Computed values

r²SCAN run on Y2Cr2Co15 (space group R-3m) finished: worst-axis resistivity scaling figure of merit ρ0 × λ = 21.8 ×10⁻¹⁶ Ω m², spin polarization of the current = 58 %
r²SCAN run on SrCa₂Cu₂Si₂ (space group R3̄m, #166) finished: worst-axis resistivity scaling figure of merit ρ0 × λ = 74.4 ×10⁻¹⁶ Ω m², spin polarization of the current = 27 %
r²SCAN run on Sc₅Mg₄ (space group P6₃/mcm, #193) finished: worst-axis resistivity scaling figure of merit ρ0 × λ = 23.1 ×10⁻¹⁶ Ω m²
r²SCAN run on ordered LaGa₃.₅Al₀.₅ (space group P4̄m2, #115) finished: worst-axis resistivity scaling figure of merit ρ0 × λ = 25.4 ×10⁻¹⁶ Ω m²
r²SCAN run on Fe4Pd15Te (space group P4/mmm) finished: worst-axis resistivity scaling figure of merit ρ0 × λ = 31.5 ×10⁻¹⁶ Ω m², spin polarization of the current = 52 %
r²SCAN run on La₂Ag₃ZnGa₄ (space group P4̄m2, #115) finished: worst-axis resistivity scaling figure of merit ρ0 × λ = 19.9 ×10⁻¹⁶ Ω m²
r²SCAN run on Sr₃Os₂O₉ (space group R3̄m, #166) finished: worst-axis resistivity scaling figure of merit ρ0 × λ = 472 ×10⁻¹⁶ Ω m²
r²SCAN run on La₆Co₂Zn (space group Immm, #71) finished: worst-axis resistivity scaling figure of merit ρ0 × λ = 36.6 ×10⁻¹⁶ Ω m², spin polarization of the current = 2 %
r²SCAN run on Ca₄Cu₅P₆ (space group Cmcm, #63) finished: worst-axis resistivity scaling figure of merit ρ0 × λ = 76.1 ×10⁻¹⁶ Ω m²
r²SCAN run on La₂RhAgZn (space group P2₁/m, #11) finished: worst-axis resistivity scaling figure of merit ρ0 × λ = 37.5 ×10⁻¹⁶ Ω m²
r²SCAN run on NpGa₄ (space group Imma, #74) finished: worst-axis resistivity scaling figure of merit ρ0 × λ = 34.7 ×10⁻¹⁶ Ω m²
r²SCAN run on Ca₂Pd₁₂P₇ (space group P3̄, #147) finished: worst-axis resistivity scaling figure of merit ρ0 × λ = 25.7 ×10⁻¹⁶ Ω m²
r²SCAN run on Sr₂Cu₃InGe₄ (space group P4̄m2, #115) finished: worst-axis resistivity scaling figure of merit ρ0 × λ = 40.0 ×10⁻¹⁶ Ω m²
r²SCAN run on LaPdAl₄ (space group Pmma, #51) finished: worst-axis resistivity scaling figure of merit ρ0 × λ = 30.9 ×10⁻¹⁶ Ω m²
r²SCAN run on LaNiGe (space group I4₁md, #109) finished: worst-axis resistivity scaling figure of merit ρ0 × λ = 32.5 ×10⁻¹⁶ Ω m²
r2SCAN+rVV10 run on Y₆BiP₂Te₃ (space group C2/m, #12) finished: worst-axis resistivity scaling figure of merit ρ0 × λ = 67.5 ×10⁻¹⁶ Ω m²
r²SCAN run on Ti₂NbGe (space group P4/mmm, #123) finished: worst-axis resistivity scaling figure of merit ρ0 × λ = 15.4 ×10⁻¹⁶ Ω m²
r²SCAN run on Ti₅P₂ (space group C2/c, #15) finished: worst-axis resistivity scaling figure of merit ρ0 × λ = 24.7 ×10⁻¹⁶ Ω m²
r²SCAN run on CuZrTiSe₄ (space group Imma, #74) finished: worst-axis resistivity scaling figure of merit ρ0 × λ = 58.8 ×10⁻¹⁶ Ω m², spin polarization of the current = 63 %
r²SCAN run on YSc5Al4 (space group P4/mmm) finished: worst-axis resistivity scaling figure of merit ρ0 × λ = 49.3 ×10⁻¹⁶ Ω m², spin polarization of the current = 23 %
r²SCAN run on Sc₃TeSe (space group P2₁/m, #11) finished: worst-axis resistivity scaling figure of merit ρ0 × λ = 72.2 ×10⁻¹⁶ Ω m²
r²SCAN run on BaNiIrZn (space group R3m, #160) finished: worst-axis resistivity scaling figure of merit ρ0 × λ = 57.3 ×10⁻¹⁶ Ω m²
r²SCAN run on Pd₂PtAg₅ (space group Pbam, #55) finished: worst-axis resistivity scaling figure of merit ρ0 × λ = 16.7 ×10⁻¹⁶ Ω m²
r²SCAN run on Y₃AuIn₃Ge₂ (space group P6̄2m, #189) finished: worst-axis resistivity scaling figure of merit ρ0 × λ = 24.2 ×10⁻¹⁶ Ω m²